At the PBE level, Cd2Cu2N (space group P4/mmm) shows a unit cell volume (5 atoms) of 81.40 Å³ and a volume per atom of 16.28 Å³.

According to PBE+D3(BJ), 3R-tantalum(IV) selenide has a unit cell volume (hexagonal axes, Z = 3) of 191.2 Å³ and a volume per atom of 21.24 Å³.

According to r²SCAN+rVV10, Au2LaNaAs2 (space group Pnnm) has a unit cell volume of 272.3 Å³ and a number of atoms in the cell of 12.

According to r²SCAN, Sr2TiBiSe6 (space group R-3) has a unit cell volume (hexagonal axes) of 849.8 Å³ and a number of formula units Z of 3.

At the r²SCAN+rVV10 level, NaSbTeSe (space group R3m) shows a unit cell volume (hexagonal axes) of 337.9 Å³ and a number of atoms in the cell of 12.

At the r²SCAN level, Ba2KTeO6 (space group P21/c) shows a unit cell volume of 337.6 Å³ and a number of atoms in the cell of 20.

At the MACE-MPA-0 (machine-learned potential) level, KScSeS (space group C2/m) shows a unit cell volume (Z = 4) of 398.9 Å³.

According to PET-OMAD-S (machine-learned potential), Ir3Ru (space group I4/mmm) has a unit cell volume of 110.9 Å³ and a number of atoms in the cell of 8.

At the MACE-MPA-0 (machine-learned potential) level, ZrSnPb2O6 (space group P4/mmm) shows a unit cell volume (Z = 1) of 144.3 Å³.

According to PBEsol, InSc3N4 (space group I4/mmm) has a unit cell volume of 184.9 Å³ and a number of formula units Z of 2.

According to r²SCAN, Hf6C5O (space group C2/m) has a unit cell volume of 297.4 Å³ and a number of atoms in the cell of 24.

At the r²SCAN+rVV10 level, Be2SrN2 (space group P-3m1) shows a unit cell volume (Z = 1) of 50.70 Å³.

At the PBEsol level, Li4H3O3Br (space group P21/m) shows a unit cell volume of 259.9 Å³ and a number of atoms in the cell of 22.

According to MACE-MPA-0 (machine-learned potential), Ru2TbB2 (space group I4/mmm) has a unit cell volume of 151.4 Å³, a number of formula units Z of 2 and a volume per atom of 15.14 Å³.

At the r²SCAN level, PtNb (space group P4/mmm) shows a unit cell volume of 32.31 Å³, a number of atoms in the cell of 2 and a volume per atom of 16.15 Å³.

At the r²SCAN+rVV10 level, Fe3PbGe2 (space group P-6m2) shows a unit cell volume (Z = 1) of 99.69 Å³ and a volume per atom of 16.61 Å³.